Computed values

We ran r²SCAN on ScCoRhGa in F-43m and found that its E above hull is 47 meV/atom, its cohesive energy is 4.93 eV per atom, its N(E$_F$) is 0.25 per eV per atom, its bare electronic specific heat coefficient γ is 2.32 mJ/(mol K²) and its density is 8.12 g/cm³.
We ran r²SCAN on Mg$_6$PtAg in R-3m and found that its E above hull is 70 meV/atom, its cohesive energy is 2.66 eV per atom, its N(E$_F$) is 0.28 per eV per atom, its bare electronic specific heat coefficient γ is 5.28 mJ/(mol K²), its density is 5.07 g/cm³ and its spin-orbit-corrected formation energy per atom is -0.297 eV per atom.
When CrPd$_4$Au$_3$ in Pmma is calculated with r²SCAN, the E above hull is 27 meV/atom, the cohesive energy is 3.89 eV per atom, the N(E$_F$) is 0.71 per eV per atom, the bare electronic specific heat coefficient γ is 13.36 mJ/(mol K²), the density is 13.97 g/cm³ and the spin-orbit-corrected formation energy per atom is -0.131 eV per atom.
When tetragonal AgZr₂ScN in No. 123 is calculated with r²SCAN, the E above hull is 49 meV/atom, the cohesive energy is 5.51 eV per atom, the N(E$_F$) is 0.46 per eV per atom, the bare electronic specific heat coefficient γ is 5.50 mJ/(mol K²) and the density is 6.61 g/cm³.
When InHf$_5$S$_8$ in C2/m is calculated with r²SCAN, the E above hull is 67 meV/atom, the cohesive energy is 5.71 eV per atom, the N(E$_F$) is 0.51 per eV per atom, the bare electronic specific heat coefficient γ is 16.9 mJ/(mol K²), the density is 7.01 g/cm³ and the spin-orbit-corrected formation energy per atom is -1.579 eV per atom.
We ran r2SCAN+rVV10 on FeTa2S5 in Cmcm and found that its E above hull is 60 meV/atom, its cohesive energy is 5.64 eV per atom, its N(E$_F$) is 0.10 per eV per atom, its bare electronic specific heat coefficient γ is 1.84 mJ/(mol K²), its density is 6.07 g/cm³ and its spin-orbit-corrected formation energy per atom is -1.015 eV per atom.
We ran r²SCAN on MoFeB in Cmcm and found that its E above hull is 54 meV/atom, its cohesive energy is 5.82 eV per atom, its N(E$_F$) is 0.43 per eV per atom, its bare electronic specific heat coefficient γ is 3.06 mJ/(mol K²) and its density is 8.31 g/cm³.
We ran r²SCAN on Sc4PtAu2Zn in R-3m and found that its E above hull is 3 meV/atom, its cohesive energy is 4.64 eV per atom, its N(E$_F$) is 0.58 per eV per atom, its bare electronic specific heat coefficient γ is 11.04 mJ/(mol K²), its density is 9.22 g/cm³ and its spin-orbit-corrected formation energy per atom is -0.887 eV per atom.
We ran r²SCAN on ScZn$_3$ in Fm-3m and found that its E above hull is 46 meV/atom, its cohesive energy is 2.42 eV per atom, its N(E$_F$) is 0.29 per eV per atom, its bare electronic specific heat coefficient γ is 2.68 mJ/(mol K²) and its density is 6.40 g/cm³.
We ran r²SCAN on FeNi$_6$Pt$_{12}$ in R-3 and found that its E above hull is 49 meV/atom, its cohesive energy is 5.43 eV per atom, its N(E$_F$) is 0.91 per eV per atom, its bare electronic specific heat coefficient γ is 40.9 mJ/(mol K²), its density is 17.27 g/cm³ and its spin-orbit-corrected formation energy per atom is -0.114 eV per atom.
We ran r2SCAN+rVV10 on LaSn$_2$Bi$_3$ in Pmc2$_1$ and found that its E above hull is 85 meV/atom, its cohesive energy is 3.49 eV per atom, its N(E$_F$) is 0.23 per eV per atom, its bare electronic specific heat coefficient γ is 3.18 mJ/(mol K²), its density is 8.55 g/cm³ and its spin-orbit-corrected formation energy per atom is -0.358 eV per atom.
We ran r²SCAN on YSc$_5$In$_2$ in Pbam and found that its E above hull is 33 meV/atom, its cohesive energy is 3.98 eV per atom, its N(E$_F$) is 0.68 per eV per atom, its bare electronic specific heat coefficient γ is 12.88 mJ/(mol K²) and its density is 4.67 g/cm³.
We ran r²SCAN on LaPd$_2$Ga in R-3m and found that its E above hull is 34 meV/atom, its cohesive energy is 4.61 eV per atom, its N(E$_F$) is 0.54 per eV per atom, its bare electronic specific heat coefficient γ is 5.08 mJ/(mol K²) and its density is 8.44 g/cm³.
We ran r²SCAN on Pt$_5$S$_4$ in P2$_1$/c and found that its E above hull is 73 meV/atom, its cohesive energy is 4.88 eV per atom, its N(E$_F$) is 0.32 per eV per atom, its bare electronic specific heat coefficient γ is 6.84 mJ/(mol K²), its density is 12.08 g/cm³ and its spin-orbit-corrected formation energy per atom is -0.395 eV per atom.
When NiRuAl$_2$ in Fm-3m is calculated with r²SCAN, the E above hull is 45 meV/atom, the cohesive energy is 5.27 eV per atom, the N(E$_F$) is 0.40 per eV per atom, the bare electronic specific heat coefficient γ is 3.72 mJ/(mol K²) and the density is 7.11 g/cm³.
When NiCuAu in C2/m is calculated with r²SCAN, the E above hull is 89 meV/atom, the cohesive energy is 3.94 eV per atom, the N(E$_F$) is 0.47 per eV per atom, the bare electronic specific heat coefficient γ is 3.33 mJ/(mol K²), the density is 13.4 g/cm³ and the spin-orbit-corrected formation energy per atom is 0.036 eV per atom.
We ran r²SCAN on CaPd3Ge in P4mm and found that its E above hull is 20 meV/atom, its cohesive energy is 4.35 eV per atom, its N(E$_F$) is 0.23 per eV per atom, its bare electronic specific heat coefficient γ is 2.70 mJ/(mol K²) and its density is 7.74 g/cm³.
When Ti$_3$VMo in P2$_1$/m is calculated with r²SCAN, the E above hull is 8 meV/atom, the cohesive energy is 4.92 eV per atom, the N(E$_F$) is 0.97 per eV per atom, the bare electronic specific heat coefficient γ is 11.40 mJ/(mol K²) and the density is 5.96 g/cm³.
When Sc$_2$FeGa in P4/mmm is calculated with r²SCAN, the E above hull is 123 meV/atom, the cohesive energy is 4.23 eV per atom, the N(E$_F$) is 0.72 per eV per atom, the bare electronic specific heat coefficient γ is 6.80 mJ/(mol K²) and the density is 5.05 g/cm³.
We ran r²SCAN on TiTa14Cr in Cmmm and found that its E above hull is 55 meV/atom, its cohesive energy is 7.43 eV per atom, its N(E$_F$) is 1.12 per eV per atom, its bare electronic specific heat coefficient γ is 42.2 mJ/(mol K²), its density is 15.43 g/cm³ and its spin-orbit-corrected formation energy per atom is 0.043 eV per atom.
When CoRhAs$_2$ in P2$_1$/m is calculated with r²SCAN, the E above hull is 69 meV/atom, the cohesive energy is 4.33 eV per atom, the N(E$_F$) is 0.28 per eV per atom, the bare electronic specific heat coefficient γ is 2.64 mJ/(mol K²) and the density is 8.93 g/cm³.
When Li$_4$Sr$_2$PbSn in Pmm2 is calculated with r²SCAN, the E above hull is 0.0 meV/atom, the cohesive energy is 2.54 eV per atom, the N(E$_F$) is 0.08 per eV per atom, the bare electronic specific heat coefficient γ is 1.60 mJ/(mol K²), the density is 4.15 g/cm³ and the spin-orbit-corrected formation energy per atom is -0.545 eV per atom.
When TiPd5In4 in P4/mmm is calculated with r²SCAN, the E above hull is 14 meV/atom, the cohesive energy is 4.06 eV per atom, the N(E$_F$) is 0.41 per eV per atom, the bare electronic specific heat coefficient γ is 9.6 mJ/(mol K²) and the density is 10.08 g/cm³.
When Y$_8$PtP$_3$Te$_4$ in R-3m is calculated with r2SCAN+rVV10, the E above hull is 53 meV/atom, the cohesive energy is 5.54 eV per atom, the N(E$_F$) is 0.47 per eV per atom, the bare electronic specific heat coefficient γ is 17.6 mJ/(mol K²), the density is 6.01 g/cm³ and the spin-orbit-corrected formation energy per atom is -1.690 eV per atom.